Computed values

formula	symmetry	method	Sr 4d projected DOS at the Fermi level (states/eV per Sr atom)	Ge 4s projected DOS at the Fermi level (states/eV per Ge atom)	Ge 4p projected DOS at the Fermi level (states/eV per Ge atom)	N 2p projected DOS at the Fermi level (states/eV per N atom)
orthorhombic Sr7Ge3N2	Cmmm	r2SCAN	0.11	0.033	0.47	0.062